formula; symmetry; functional; result
Sn5Se6; C2/m, monoclinic; r2SCAN+rVV10; "single-axis rms displacement u_rms (Sn, 298 K) 0.132 Å; single-axis rms displacement u_rms (Se, 298 K) 0.132 Å"
Zn2TaN3; Cmc21, orthorhombic; r²SCAN; "single-axis rms displacement u_rms (Zn, 298 K) 0.082 Å; single-axis rms displacement u_rms (Ta, 298 K) 0.062 Å; single-axis rms displacement u_rms (N, 298 K) 0.076 Å"
PbCuP2O7; P21/c, monoclinic; r²SCAN; "single-axis rms displacement u_rms (Pb, 298 K) 0.104 Å; single-axis rms displacement u_rms (Cu, 298 K) 0.086 Å; single-axis rms displacement u_rms (P, 298 K) 0.075 Å; single-axis rms displacement u_rms (O, 298 K) 0.101 Å"
BaMnO2Se; Cmcm; r²SCAN; "single-axis rms displacement u_rms (Ba, 298 K) 0.107 Å; single-axis rms displacement u_rms (Mn, 298 K) 0.088 Å; single-axis rms displacement u_rms (O, 298 K) 0.108 Å; single-axis rms displacement u_rms (Se, 298 K) 0.114 Å"
Y2Cu2O2SeS; P4mm, tetragonal; r²SCAN; "single-axis rms displacement u_rms (Y, 298 K) 0.075 Å; single-axis rms displacement u_rms (Cu, 298 K) 0.141 Å; single-axis rms displacement u_rms (O, 298 K) 0.079 Å; single-axis rms displacement u_rms (Se, 298 K) 0.094 Å; single-axis rms displacement u_rms (S, 298 K) 0.097 Å"
rutile GeO2; P42/mnm; r²SCAN; "single-axis rms displacement u_rms (Ge, 298 K) 0.049 Å; single-axis rms displacement u_rms (O, 298 K) 0.061 Å"
Al5C3N; P63mc, hexagonal; r²SCAN; "single-axis rms displacement u_rms (Al, 298 K) 0.062 Å; single-axis rms displacement u_rms (C, 298 K) 0.061 Å; single-axis rms displacement u_rms (N, 298 K) 0.063 Å"
NbCoGe; Pnma; r²SCAN; "single-axis rms displacement u_rms (Nb, 298 K) 0.063 Å; single-axis rms displacement u_rms (Co, 298 K) 0.064 Å; single-axis rms displacement u_rms (Ge, 298 K) 0.063 Å"
KMn(CO3)F; P-6c2; r2SCAN+U; "single-axis rms displacement u_rms (K, 298 K) 0.132 Å; single-axis rms displacement u_rms (Mn, 298 K) 0.109 Å; single-axis rms displacement u_rms (C, 298 K) 0.101 Å; single-axis rms displacement u_rms (O, 298 K) 0.131 Å; single-axis rms displacement u_rms (F, 298 K) 0.175 Å"
YNiSi3; Cmmm, orthorhombic; r²SCAN; "single-axis rms displacement u_rms (Y, 298 K) 0.064 Å; single-axis rms displacement u_rms (Ni, 298 K) 0.066 Å; single-axis rms displacement u_rms (Si, 298 K) 0.079 Å"
SrCaZnN2; I4mm, tetragonal; r²SCAN; "single-axis rms displacement u_rms (Sr, 298 K) 0.079 Å; single-axis rms displacement u_rms (Ca, 298 K) 0.093 Å; single-axis rms displacement u_rms (Zn, 298 K) 0.088 Å; single-axis rms displacement u_rms (N, 298 K) 0.096 Å"
BaCu2F7; C2/c, monoclinic; r²SCAN; "single-axis rms displacement u_rms (Ba, 298 K) 0.099 Å; single-axis rms displacement u_rms (Cu, 298 K) 0.084 Å; single-axis rms displacement u_rms (F, 298 K) 0.112 Å"